Crystal  Symmetry  Theory  Result
HfCl2F2  #139  DFT (r2SCAN)  unit cell volume 250.8 Å³; number of formula units Z 2
AgYSrSe3  #63  DFT (r2SCAN)  unit cell volume (Z = 4) 618.9 Å³
NbP  #187  r²SCAN+rVV10  unit cell volume (2 atoms) 31.84 Å³; volume per atom 15.92 Å³
Cu3B7O13I  #219  DFT (r2SCAN)  unit cell volume 1734 Å³; number of atoms in the cell 192
Mo4SSe7  #156  SevenNet-l3i5+D3(BJ) (machine-learned potential)  unit cell volume (12 atoms) 236.2 Å³
In2Y  #74  DFT (r2SCAN)  unit cell volume (12 atoms) 307.8 Å³
Al2Ru  #62  DFT (r2SCAN)  unit cell volume (Z = 4) 166.0 Å³
Sn2RbCs  #15  DFT (r2SCAN)  unit cell volume 1500 Å³; number of atoms in the cell 32